At the r2SCAN+rVV10 level, C<sub>28</sub>H<sub>32</sub>N<sub>2</sub>O<sub>4</sub>S<sub>4</sub> in P-1 shows a closest C–H contact distance of 1.08 Å, a shortest C–C bond length of 1.39 Å, a closest O–S contact distance of 1.44 Å, a closest C–N contact distance of 1.46 Å and a closest C–S contact distance of 1.75 Å.

According to r2SCAN, Sc4SbAs3 in Cmmm has a closest Sc–As contact distance of 2.72 Å and a closest Sc–Sb contact distance of 2.86 Å.

According to r2SCAN, NpUCe<sub>2</sub>N<sub>6</sub> in P2<sub>1</sub>/c has a closest Np–N contact distance of 2.08 Å, a closest U–N contact distance of 2.10 Å and a closest Ce–N contact distance of 2.42 Å.

According to r2SCAN, MnMo<sub>5</sub>Ta<sub>6</sub> in Immm has a closest Ta–Mo contact distance of 2.75 Å and a closest Ta–Mn contact distance of 2.79 Å.

According to r2SCAN+U+rVV10, Mn<sub>2</sub>Rb<sub>3</sub>Br<sub>5</sub>Cl<sub>2</sub> in I4/mmm has a closest Mn–Cl contact distance of 2.46 Å, a closest Mn–Br contact distance of 2.67 Å, a closest Rb–Cl contact distance of 3.20 Å and a closest Rb–Br contact distance of 3.51 Å.

At the r2SCAN level, Pd3AgS in Pma2 shows a closest Pd–S contact distance of 2.26 Å and a closest Pd–Ag contact distance of 2.80 Å.

At the r2SCAN level, In<sub>2</sub>Ag<sub>3</sub>La in C2/m shows a shortest Ag–Ag bond length of 2.77 Å, a closest Ag–In contact distance of 2.78 Å and a closest La–Ag contact distance of 3.25 Å.

At the r2SCAN level, Al<sub>3</sub>CuPd<sub>2</sub>Zr<sub>3</sub> in P-62m shows a closest Cu–Al contact distance of 2.50 Å, a closest Pd–Al contact distance of 2.72 Å and a closest Zr–Pd contact distance of 2.81 Å.

At the r2SCAN+rVV10 level, PuInK<sub>2</sub>Cl<sub>8</sub> in P2/m shows a closest In–Cl contact distance of 2.42 Å, a closest Pu–Cl contact distance of 2.65 Å and a closest K–Cl contact distance of 2.99 Å.

At the r2SCAN+rVV10 level, cobalt(II) sulfide (CoS) in C2/m shows a closest Co–S contact distance of 2.18 Å.

According to r2SCAN+rVV10, FrYSe2 in R-3m has a closest Y–Se contact distance of 2.89 Å and a closest Fr–Se contact distance of 3.63 Å.

At the r2SCAN+U level, MoHfPaO<sub>6</sub> in P-31c shows a closest Hf–O contact distance of 2.09 Å, a closest Mo–O contact distance of 2.19 Å and a closest Pa–O contact distance of 2.19 Å.

At the r2SCAN level, Co2As in Fm-3m shows a closest Co–As contact distance of 2.31 Å.

According to r2SCAN+U, CuTl<sub>2</sub>NaF<sub>8</sub> in P-1 has a closest Cu–F contact distance of 1.87 Å, a closest Na–F contact distance of 2.20 Å and a closest Tl–F contact distance of 2.26 Å.

At the r2SCAN+U level, AgCu3F6 in C2/m shows a closest Cu–F contact distance of 1.91 Å and a closest Ag–F contact distance of 2.47 Å.

According to r2SCAN, CoRbC<sub>4</sub>O<sub>4</sub> in C2/c has a closest C–O contact distance of 1.15 Å, a closest Co–C contact distance of 1.73 Å and a closest Rb–O contact distance of 2.91 Å.

According to r2SCAN+rVV10, AsBr5Cu2 in P1 has a closest As–Br contact distance of 2.36 Å and a closest Cu–Br contact distance of 2.36 Å.

At the r2SCAN+rVV10 level, C3H3N7O3 in P-1 shows a closest H–N contact distance of 1.03 Å, a closest C–H contact distance of 1.09 Å, a shortest N–N bond length of 1.12 Å, a closest O–N contact distance of 1.20 Å and a closest C–N contact distance of 1.32 Å.

At the r2SCAN level, Mn<sub>21</sub>Si<sub>2</sub>C<sub>6</sub> in R3 shows a closest Mn–C contact distance of 2.03 Å, a shortest Mn–Mn bond length of 2.38 Å and a closest Mn–Si contact distance of 2.38 Å.

At the r2SCAN level, CuAu2Zn in P4/mmm shows a closest Au–Zn contact distance of 2.71 Å and a closest Cu–Au contact distance of 2.71 Å.

According to r2SCAN, Nb<sub>2</sub>CoLaN<sub>4</sub> in Cmcm has a closest Co–N contact distance of 1.92 Å, a closest Nb–N contact distance of 2.09 Å and a closest La–N contact distance of 2.42 Å.

According to r2SCAN, K2Li3GaO4 in P21/c has a closest Ga–O contact distance of 1.85 Å, a closest Li–O contact distance of 1.90 Å, a closest K–Li contact distance of 2.70 Å and a closest K–O contact distance of 2.70 Å.

At the r2SCAN level, Ir<sub>3</sub>Rh<sub>2</sub>Ni in C2/c shows a closest Ni–Rh contact distance of 2.64 Å and a shortest Ir–Ir bond length of 2.65 Å.

According to r2SCAN, V<sub>2</sub>FeSe<sub>4</sub> in C2/m has a closest V–Se contact distance of 2.48 Å and a closest Fe–Se contact distance of 2.56 Å.